{"compound": "HgTiNa", "space_group": "#129", "method": "r2SCAN", "formation energy [eV/atom]": -0.08}
{"compound": "Ni₃Co₆MoTi₂", "space_group": "#160", "method": "r2SCAN", "formation energy [eV/atom]": -0.15}
{"compound": "Tc₂Co₂MgO₈", "space_group": "#44", "method": "r2SCAN+U", "formation energy [eV/atom]": -1.67}
{"compound": "NaSiC₂", "space_group": "#216", "method": "r2SCAN", "formation energy [eV/atom]": 0.48}
{"compound": "Li3CuTe2", "space_group": "Ibam", "method": "r2SCAN", "formation energy [eV/atom]": -0.86}
{"compound": "CuGeON", "space_group": "#26", "method": "r2SCAN", "formation energy [eV/atom]": -0.63}
{"compound": "Co5Al6", "space_group": "Immm", "method": "r2SCAN+rVV10", "formation energy [eV/atom]": -0.47}
{"compound": "AlMg₂B₄O", "space_group": "#164", "method": "r2SCAN", "formation energy [eV/atom]": -0.88}